When YbPt(CO₃)₂ [P-1, No. 2] is calculated with r²SCAN, the carbon electric field gradient (V_zz) is 2.62 ×10²¹ V/m² and the C-site field-gradient asymmetry parameter is 0.29. When CaPbMnBr6 [P-31c] is calculated with r2SCAN+U+rVV10, the manganese electric field gradient (V_zz) is -0.111 ×10²¹ V/m², the Mn-site field-gradient asymmetry parameter is 0.00, the absolute value of the nuclear quadrupole coupling constant of manganese is 0.884 MHz, the highest nuclear quadrupole resonance frequency of manganese is 0.265 MHz, the bromine electric field gradient (V_zz) is 15.9 ×10²¹ V/m² and the Br-site field-gradient asymmetry parameter is 0.94. When Ca2AgBiS4 [Fmm2] is calculated with r²SCAN, the silver electric field gradient (V_zz) is -3.59 ×10²¹ V/m², the Ag-site field-gradient asymmetry parameter is 0.98, the calcium electric field gradient (V_zz) is 0.66 ×10²¹ V/m², the Ca-site field-gradient asymmetry parameter is 0.04, the absolute value of the nuclear quadrupole coupling constant of calcium is 0.655 MHz and the highest nuclear quadrupole resonance frequency of calcium is 0.140 MHz. When Pt6CuZn5 [Immm] is calculated with r²SCAN, the copper electric field gradient (V_zz) is -0.97 ×10²¹ V/m², the Cu-site field-gradient asymmetry parameter is 0.43, the absolute value of the nuclear quadrupole coupling constant of copper is 5.14 MHz and the highest nuclear quadrupole resonance frequency of copper is 2.65 MHz. When K3ZnH5 [I4/mcm] is calculated with r²SCAN, the zinc electric field gradient (V_zz) is -1.00 ×10²¹ V/m², the Zn-site field-gradient asymmetry parameter is 0.00, the absolute value of the nuclear quadrupole coupling constant of zinc is 2.96 MHz and the highest nuclear quadrupole resonance frequency of zinc is 0.889 MHz. We ran r2SCAN+rVV10 on RbAgCdSe₂ [Cmme, No. 67] and found that its rubidium electric field gradient (V_zz) is 0.28 ×10²¹ V/m², its Rb-site field-gradient asymmetry parameter is 0.81, its absolute value of the nuclear quadrupole coupling constant of rubidium is 0.901 MHz, its highest nuclear quadrupole resonance frequency of rubidium is 0.497 MHz, its silver electric field gradient (V_zz) is -21.0 ×10²¹ V/m² and its Ag-site field-gradient asymmetry parameter is 0.32. When molysite (FeCl3) [R-3] is calculated with r2SCAN+U+rVV10, the iron electric field gradient (V_zz) is 0.055 ×10²¹ V/m², the Fe-site field-gradient asymmetry parameter is 0.00, the chlorine electric field gradient (V_zz) is -10.7 ×10²¹ V/m², the Cl-site field-gradient asymmetry parameter is 0.34, the absolute value of the nuclear quadrupole coupling constant of chlorine is 21.1 MHz and the highest nuclear quadrupole resonance frequency of chlorine is 10.8 MHz. When Pa(HPO₃)₂ [P-3m1, No. 164] is calculated with r2SCAN+rVV10, the hydrogen electric field gradient (V_zz) is 1.72 ×10²¹ V/m², the H-site field-gradient asymmetry parameter is 0.00, the absolute value of the nuclear quadrupole coupling constant of hydrogen is 0.119 MHz, the highest nuclear quadrupole resonance frequency of hydrogen is 0.089 MHz, the phosphorus electric field gradient (V_zz) is -2.59 ×10²¹ V/m² and the P-site field-gradient asymmetry parameter is 0.00. When LaIr₂B₂C [I4/mmm, No. 139] is calculated with r²SCAN, the lanthanum electric field gradient (V_zz) is 1.18 ×10²¹ V/m², the La-site field-gradient asymmetry parameter is 0.00, the absolute value of the nuclear quadrupole coupling constant of lanthanum is 5.86 MHz, the highest nuclear quadrupole resonance frequency of lanthanum is 1.26 MHz and the B-site field-gradient asymmetry parameter is 0.00. When Y₃Ru₂Rh [P4/mmm, No. 123] is calculated with r²SCAN, the ruthenium electric field gradient (V_zz) is 1.07 ×10²¹ V/m², the Ru-site field-gradient asymmetry parameter is 0.00, the absolute value of the nuclear quadrupole coupling constant of ruthenium is 11.9 MHz, the highest nuclear quadrupole resonance frequency of ruthenium is 3.56 MHz, the rhodium electric field gradient (V_zz) is -1.65 ×10²¹ V/m² and the Rh-site field-gradient asymmetry parameter is 0.00. We ran r²SCAN on Y₂Ga₃Sn₃ [Pmmm, No. 47] and found that its yttrium electric field gradient (V_zz) is -1.40 ×10²¹ V/m² and its Y-site field-gradient asymmetry parameter is 0.65. When Mg₂Zn₃Ga [Cm, No. 8] is calculated with r²SCAN, the gallium electric field gradient (V_zz) is 5.22 ×10²¹ V/m², the Ga-site field-gradient asymmetry parameter is 0.32, the absolute value of the nuclear quadrupole coupling constant of gallium is 21.6 MHz and the highest nuclear quadrupole resonance frequency of gallium is 11.0 MHz. When La₂In₃Sn [Pmm2, No. 25] is calculated with r²SCAN, the tin electric field gradient (V_zz) is -11.5 ×10²¹ V/m² and the Sn-site field-gradient asymmetry parameter is 0.14. We ran r²SCAN on ScPtAu₂ [I4/mmm, No. 139] and found that its scandium electric field gradient (V_zz) is 0.60 ×10²¹ V/m², its Sc-site field-gradient asymmetry parameter is 0.00, its absolute value of the nuclear quadrupole coupling constant of scandium is 3.20 MHz and its highest nuclear quadrupole resonance frequency of scandium is 0.686 MHz. When SrCuZnAl [R3m] is calculated with r²SCAN, the aluminum electric field gradient (V_zz) is 2.62 ×10²¹ V/m², the Al-site field-gradient asymmetry parameter is 0.00, the absolute value of the nuclear quadrupole coupling constant of aluminum is 9.29 MHz and the highest nuclear quadrupole resonance frequency of aluminum is 2.79 MHz. When Ba₂NbOS₃ [Immm, No. 71] is calculated with r²SCAN, the barium electric field gradient (V_zz) is -4.45 ×10²¹ V/m², the Ba-site field-gradient asymmetry parameter is 0.84, the absolute value of the nuclear quadrupole coupling constant of barium is 25.4 MHz, the highest nuclear quadrupole resonance frequency of barium is 14.1 MHz, the niobium electric field gradient (V_zz) is -7.19 ×10²¹ V/m² and the Nb-site field-gradient asymmetry parameter is 0.20. We ran r²SCAN on SrAg₂GaGe [I4mm, No. 107] and found that its strontium electric field gradient (V_zz) is 1.59 ×10²¹ V/m², its Sr-site field-gradient asymmetry parameter is 0.00, its absolute value of the nuclear quadrupole coupling constant of strontium is 11.8 MHz, its highest nuclear quadrupole resonance frequency of strontium is 1.96 MHz, its silver electric field gradient (V_zz) is -3.80 ×10²¹ V/m² and its Ag-site field-gradient asymmetry parameter is 0.07. We ran r²SCAN on NiSiAsP₂ [Cm, No. 8] and found that its arsenic electric field gradient (V_zz) is -12.5 ×10²¹ V/m², its As-site field-gradient asymmetry parameter is 0.64, its absolute value of the nuclear quadrupole coupling constant of arsenic is 93.8 MHz and its highest nuclear quadrupole resonance frequency of arsenic is 50.0 MHz. When C₅H₄BrClCuN [P2₁/c, No. 14] is calculated with r2SCAN+rVV10, the nitrogen electric field gradient (V_zz) is -7.08 ×10²¹ V/m², the N-site field-gradient asymmetry parameter is 0.25, the absolute value of the nuclear quadrupole coupling constant of nitrogen is 3.50 MHz, the highest nuclear quadrupole resonance frequency of nitrogen is 2.84 MHz, the copper electric field gradient (V_zz) is -5.44 ×10²¹ V/m² and the Cu-site field-gradient asymmetry parameter is 0.50. We ran r²SCAN on LiBaInF6 [P-31c] and found that its fluorine electric field gradient (V_zz) is 6.51 ×10²¹ V/m² and its F-site field-gradient asymmetry parameter is 0.20. We ran r²SCAN on La₃Pt₄Zn₂ [C2/m, No. 12] and found that its zinc electric field gradient (V_zz) is 5.28 ×10²¹ V/m², its Zn-site field-gradient asymmetry parameter is 0.47, its absolute value of the nuclear quadrupole coupling constant of zinc is 15.6 MHz and its highest nuclear quadrupole resonance frequency of zinc is 4.50 MHz. We ran r2SCAN+rVV10 on In₂Te₂Se [I4₁md, No. 109] and found that its selenium electric field gradient (V_zz) is -33.9 ×10²¹ V/m² and its Se-site field-gradient asymmetry parameter is 0.39. We ran r²SCAN on SrAgZn₂Al [Imm2, No. 44] and found that its strontium electric field gradient (V_zz) is 2.12 ×10²¹ V/m², its Sr-site field-gradient asymmetry parameter is 0.49, its absolute value of the nuclear quadrupole coupling constant of strontium is 15.6 MHz, its highest nuclear quadrupole resonance frequency of strontium is 2.55 MHz, its silver electric field gradient (V_zz) is 3.64 ×10²¹ V/m² and its Ag-site field-gradient asymmetry parameter is 0.26. We ran r2SCAN+rVV10 on SrCa2SnN [P4/mmm] and found that its strontium electric field gradient (V_zz) is -14.0 ×10²¹ V/m², its Sr-site field-gradient asymmetry parameter is 0.00, its absolute value of the nuclear quadrupole coupling constant of strontium is 104 MHz, its highest nuclear quadrupole resonance frequency of strontium is 17.3 MHz, its calcium electric field gradient (V_zz) is -8.92 ×10²¹ V/m² and its Ca-site field-gradient asymmetry parameter is 0.05.